Simulation summary

At the r²SCAN+rVV10 level, a (2 0 1)-oriented surface of Ga4Bi2S9 [#11] (remark: perhaps lowered by a distortion) shows a surface energy of 0.42 J/m2.
According to r²SCAN, Ga5PtTi6 [#71] has a nearest neighbours (Pt–Ga) of 2.74 Å and a nearest neighbours (Ti–Ga) of 2.77 Å.